Crystal & Space group & Functional & Remark & ΔE$_f$ [eV atom⁻¹] & expt. \\
\hline
CH$_7$N$_3$O$_3$ & P2$_1$/c & DFT (r2SCAN) & doubtful: it includes the strain energy of another functional's geometry & -0.30 & - \\
InGaSe2 & P42/m & rSCAN & - & -0.46 & - \\
U$_2$SbTe & P4/mmm & DFT (r2SCAN) & - & -0.85 & - \\
Zr$_2$WN$_3$ & P$\bar{3}$m1 & rev-vdW-DF2 & doubtful: it includes the strain energy of another functional's geometry & -1.33 & - \\
Zr3TaO3NS4 & C2/m & DFT (r2SCAN) & - & -2.32 & - \\
franklinite (zinc iron oxide) & - & r2SCAN+U & - & -1.71 & formation enthalpy = -1179 kJ/mol (298 K) \\
Rb$_2$VSe$_5$ & C2 & GAM & not the ground state; doubtful: it includes the strain energy of another functional's geometry & -0.58 & - \\
La$_4$Co & I4$_1$/amd & r2SCAN+rVV10 & - & -0.03 & - \\
Rh2SiSe5 & P2/m & r2SCAN+rVV10 & - & -0.57 & - \\
disodium metasilicate & Cmc2$_1$ & r2SCAN+rVV10 & - & -2.58 & formation enthalpy = -1518.8 kJ/mol, or -2.6236 eV/atom (298 K) \\
TaNb$_5$C$_3$Se$_6$ & Cm & rVV10 & - & -0.76 & - \\
AlBN$_2$ & P2$_1$/m & MACE-MPA-0 (machine-learned potential) & doubtful: it includes the strain energy of another functional's geometry & -0.06 & - \\
SrPd$_2$GaAl & I$\bar{4}$m2 & TM & - & -0.59 & - \\
caesium tin bromide & P4/mbm & r2SCAN+rVV10 & - & -1.35 & - \\
TaWNb$_2$Co$_6$Al$_6$ & I4mm & DFT (r2SCAN) & doubtful: it includes the strain energy of another functional's geometry & -0.13 & - \\
La4SiPS2 & P2/m & r2SCAN+rVV10 & - & -1.91 & - \\